[DFT (PBE)] As1 K1 S2 (space group No. 166): Voigt–Reuss–Hill shear modulus = 29.42 GPa, Young's modulus (Voigt–Reuss–Hill average) = 72.43 GPa, elastic stiffness c11 = 89.93 GPa, elastic stiffness c12 = 18.46 GPa, elastic stiffness c13 = 25.60 GPa
[r2SCAN meta-GGA] Bi1 O4 Sc2 Zr1 (space group No. 123): volume = 14.7 Å³/atom